- ZnBeGe2N4 (space group I-4, No. 82), V_N center: r2SCAN with HSE06 band edges (+1/0) CTL above the VBM 2.55 eV, (+1/0) CTL below the CBM 1.28 eV, (0/−1) CTL above the VBM 3.21 eV, (0/−1) CTL below the CBM 0.61 eV